Calculated properties

- Cu3Sn (space group Pm-3m, cubic): DFT (PBEsol) unit cell volume (Z = 1) 55.35 Å³
- MgSiAsP (space group I2_12_12_1, orthorhombic): r2SCAN+rVV10 volume of the conventional unit cell 350.6 Å³, number of atoms in the cell 16
- calcium metaborate (space group P6_3, hexagonal): r2SCAN meta-GGA volume of the conventional unit cell (56 atoms) 500.1 Å³, volume per atom 8.930 Å³
- CrAl2N3 (space group Pmmn, orthorhombic): MACE-MPA-0 (machine-learned potential) (remark: not the ground state) cell volume (12 atoms) 102.1 Å³
- PbFBr (space group Cmcm, orthorhombic): r2SCAN+rVV10 cell volume V 317.7 Å³, number of atoms in the cell 12
- K2NaAlBi2 (space group Ibam): r2SCAN+rVV10 unit cell volume (Z = 4) 806.9 Å³
- Mn3P (space group Cmcm): r2SCAN meta-GGA unit cell volume (16 atoms) 206.4 Å³
- LaTiTaO6 (space group P321, trigonal): r2SCAN meta-GGA unit cell volume 350.5 Å³, number of formula units Z 3
- MgCd4SeTe4 (space group R3m, rhombohedral): DFT (PBEsol) volume of the conventional unit cell (hexagonal axes) 986.1 Å³, number of formula units Z 3
- Hf2Zr2NbS10 (space group P3m1, trigonal): rev-vdW-DF2 cell volume V (15 atoms) 324.9 Å³
- LiCuO2 (space group I4/m): r2SCAN+U unit cell volume 374.7 Å³, number of formula units Z 8
- RbLaSn2O6 (space group P4/mmm, tetragonal): SevenNet-0 (machine-learned potential) volume of the conventional unit cell (Z = 1) 140.3 Å³
- beryllium molybdate (space group F-43m, cubic): r2SCAN meta-GGA unit cell volume (24 atoms) 472.3 Å³
- B1 lithium hydride: SevenNet-0 (machine-learned potential) unit-cell volume (Z = 4) 64.33 Å³, volume per atom 8.042 Å³
- Ba2NCl (space group R-3m, rhombohedral): PET-OMat-S (machine-learned potential) unit-cell volume (hexagonal axes, Z = 3) 344.2 Å³
- Sc2Ge (space group P63/mmc): r2SCAN meta-GGA unit cell volume (Z = 2) 117.3 Å³
- Ta6BeGe (space group Pm-3, cubic): r2SCAN meta-GGA unit-cell volume (Z = 1) 133.2 Å³
- Hf2NbAg (space group P4/mmm): DFT (PBEsol) unit cell volume 76.64 Å³, number of formula units Z 1, volume per atom 19.16 Å³
- LiIn3Cl6 (space group Fm-3m, cubic): r2SCAN+rVV10 volume of the conventional unit cell (Z = 4) 995.2 Å³, volume per atom 24.88 Å³
- Mn3Co4Pd (space group P-4m2, tetragonal): PET-OMat-S (machine-learned potential) cell volume 95.23 Å³, number of atoms in the cell 8
- Sn3S2Te4 (space group P3m1, trigonal): rev-vdW-DF2 unit-cell volume (9 atoms) 254.8 Å³
- MgZrN2 (space group I4_1/amd, tetragonal): r2SCAN meta-GGA unit-cell volume (16 atoms) 182.7 Å³
- ZrRuCoGa (space group F-43m): r2SCAN meta-GGA unit cell volume (Z = 4) 231.8 Å³, volume per atom 14.49 Å³
- beta-barium orthotitanate: optB88-vdW volume of the conventional unit cell 497.3 Å³, number of atoms in the cell 28
- Cd2ZnSe3 (space group Cc): DFT (PBEsol) conventional cell volume 624.6 Å³, number of formula units Z 4
- WTiO4 (space group Cmmm, orthorhombic): PET-MAD-S 1.6 (machine-learned potential) volume of the conventional unit cell 129.4 Å³, number of atoms in the cell 12, volume per atom 10.78 Å³
- Sc2ZrFe9 (space group R-3m, rhombohedral): r2SCAN meta-GGA cell volume V (hexagonal axes) 510.8 Å³, number of atoms in the cell 36
- MgAl2SiN4 (space group I-42m): r2SCANh cell volume V (Z = 2) 166.7 Å³, volume per atom 10.42 Å³
- Ni4CuIn5 (space group P3m1, trigonal): r2SCAN meta-GGA unit cell volume 169.3 Å³, number of formula units Z 1, volume per atom 16.93 Å³
- CoPdTi2 (space group Pm): DFT (PBEsol) unit cell volume 56.46 Å³, number of formula units Z 1, volume per atom 14.12 Å³
- NiO2 (space group R-3m): r2SCAN+rVV10 cell volume (hexagonal axes) 87.30 Å³, number of atoms in the cell 9, volume per atom 9.700 Å³
- NbVO5 (space group Cm, monoclinic): r2SCAN meta-GGA unit cell volume (14 atoms) 183.0 Å³, volume per atom 13.07 Å³